Computed values

[PET-OMat-S (machine-learned potential)] intermetallic Ta₃NbPt₈ (Immm): unit cell volume = 395.3 Å³, number of formula units Z = 2